Computed values

Q: What does r2SCAN meta-GGA give for Ca2Ni2Ga3 in C2/m?
A: The volume of the conventional unit cell is 254.8 Å³, the number of atoms in the cell is 14 and the volume per atom is 18.20 Å³.

Q: What does DFT (PBEsol) give for WRu3 in Pmmm?
A: The volume of the conventional unit cell is 55.82 Å³, the number of formula units Z is 1 and the volume per atom is 13.95 Å³.

Q: What does GFN1-xTB (tight binding) give for RuCo2NiSi8 in P2/m?
A: The cell volume V is 174.6 Å³ and the number of formula units Z is 1.

Q: What does r2SCAN meta-GGA give for Zr2TaSn2C2 in P-3m1?
A: The unit-cell volume (Z = 1) is 119.4 Å³.

Q: What does r2SCAN+rVV10 give for CNSF5 in Pnma?
A: The conventional cell volume is 424.3 Å³ and the number of formula units Z is 4.

Task: estimate the r2SCAN meta-GGA result for K7LiSi8 in Pa-3.
Answer: unit cell volume 1950 Å³ and number of atoms in the cell 64

Task: estimate the r2SCAN meta-GGA result for Mg3O2 in I4/mmm.
Answer: cell volume V 116.8 Å³ and number of formula units Z 2

Task: estimate the DFT (PBEsol) result for MnRu4CuGa2 in P4/mmm.
Answer: volume of the unit cell 103.5 Å³ and number of atoms in the cell 8

Task: estimate the r2SCAN+rVV10 result for Co in Fm-3m.
Answer: unit cell volume 42.85 Å³ and number of atoms in the cell 4

Task: estimate the DFT (PBE) result for Li2TaSbO6 in R3.
Answer: cell volume V (hexagonal axes) 321.9 Å³ and number of formula units Z 3

Task: estimate the SevenNet-0 (machine-learned potential) result for Li2YScTe4 in P2/m.
Answer: unit cell volume 220.5 Å³ and number of formula units Z 1

Task: estimate the DFT (PBE) result for NiAs-type AlAs in P63/mmc.
Answer: cell volume (Z = 2) 74.43 Å³

Q: What does SevenNet-l3i5+D3(BJ) (machine-learned potential) give for NaGeAs in R3m?
A: The conventional cell volume (hexagonal axes) is 204.9 Å³ and the number of formula units Z is 3.

Q: What does DFT (PBEsol) give for Tl2Cu2SnSe4 in C2/m?
A: The cell volume V (Z = 2) is 416.8 Å³.

Task: estimate the r2SCAN meta-GGA result for BaPd4Zn8 in I4/mmm.
Answer: cell volume V (26 atoms) 433.9 Å³

Task: estimate the r2SCAN+SOC result for CsCl-type TaW.
Answer: cell volume V 33.50 Å³ and number of atoms in the cell 2

Q: What does r2SCAN+rVV10 give for TlCaSbI6 in P312?
A: The unit-cell volume (Z = 1) is 391.9 Å³ and the volume per atom is 43.54 Å³.

Task: estimate the r2SCAN meta-GGA result for NiO2 in Pnnm.
Answer: cell volume V 51.12 Å³, number of atoms in the cell 6 and volume per atom 8.520 Å³

Q: What does r2SCAN+rVV10 give for LaCuP2 in I4/mmm?
A: The volume of the conventional unit cell (16 atoms) is 299.8 Å³.

Q: What does DFT-LDA give for Al2RuGa3 in R-3m?
A: The unit cell volume (hexagonal axes) is 271.5 Å³ and the number of atoms in the cell is 18.

Task: estimate the r2SCAN+rVV10 result for Cs4RbCl5 in Immm.
Answer: volume of the unit cell 803.8 Å³ and number of formula units Z 2

Q: What does DFT (PBEsol) give for ScYO3 in R-3?
A: The unit cell volume (hexagonal axes, Z = 6) is 423.1 Å³.

Task: estimate the PET-MAD-S 1.6 (machine-learned potential) result for Ti2Ga in P63/mmc.
Answer: cell volume V 95.94 Å³ and number of formula units Z 2

Q: What does RPBE give for rhombohedral CsGeCl3 (remark: it relaxed far from the starting structure)?
A: The unit cell volume (hexagonal axes, 15 atoms) is 660.0 Å³.

Task: estimate the PBE0 result for B2 ScPt.
Answer: unit cell volume 35.50 Å³ and number of formula units Z 1

Q: What does r2SCAN+rVV10 give for Ca3In3SnBi2 in P-62m?
A: The unit cell volume (9 atoms) is 267.3 Å³ and the volume per atom is 29.70 Å³.

Task: estimate the DFT (PBEsol) result for TiZnGa2 in C2/m.
Answer: unit cell volume (Z = 2) 116.9 Å³ and volume per atom 14.61 Å³

Task: estimate the MACE-MPA-0 (machine-learned potential) result for HfVMo2N2 in Amm2.
Answer: unit-cell volume 152.4 Å³ and number of formula units Z 2

Task: estimate the r2SCAN+rVV10 result for AgPdO2 in P2/m.
Answer: unit cell volume 104.2 Å³, number of formula units Z 2 and volume per atom 13.03 Å³

Q: What does r2SCAN+U give for ZnNi12O6(OH)8F6 in C2/m?
A: The unit-cell volume is 731.4 Å³ and the number of atoms in the cell is 82.

Task: estimate the optPBE-vdW result for BaMg2AgZn in I4mm.
Answer: unit cell volume (Z = 2) 267.7 Å³

Q: What does DFT-LDA give for Ag2Hg2P2Se3S5 in P1?
A: The volume of the conventional unit cell (14 atoms) is 300.7 Å³.